Computed values

* SnSiO₄ (No. 152): MPB, on r2SCAN with the gap of HSE06 shortest wavelength at which a waveguide's dispersion is anomalous 718 nm
* La₂RhZn₁₆ (No. 160): r2SCAN colour CIELAB (L*) 84, colour CIELAB (a*) -1, colour CIELAB (b*) 2, colour CIELAB (C*) 2